First-principles data

Al2 As5 B1 Ga1 In1 [Cm] by r²SCAN+SOC -> unit cell volume (20 atoms) 435.6 Å³
C1 F1 K1 Mn1 O3 [P-6c2] by DFT-r2SCAN -> volume of the conventional unit cell (Z = 2) 191.1 Å³, volume per atom 13.65 Å³
Dy-Ir-In compound Dy2Ir2In [P4/mbm] by DFT-PBE -> unit cell volume 216.6 Å³, number of formula units Z 2, volume per atom 21.66 Å³
bismuth vanadium fluoride BiVF6 [Fm-3m] by DFT-r2SCAN -> volume of the conventional unit cell (32 atoms) 591.9 Å³
InF3 [R-3c] by r²SCAN+U -> cell volume V (hexagonal axes, 24 atoms) 355.2 Å³
lanthanum gadolinium iodide LaGdI6 [R3] by r²SCAN+rVV10 -> unit cell volume (hexagonal axes) 1083 Å³, number of atoms in the cell 24
sodium thallium oxide Na3TlO2 [Pnma] by DFT-r2SCAN -> volume of the conventional unit cell (24 atoms) 408.0 Å³
Sr3Cd2Zn4Ga6 [I4/mmm] by DFT-r2SCAN -> cell volume 636.6 Å³, number of atoms in the cell 30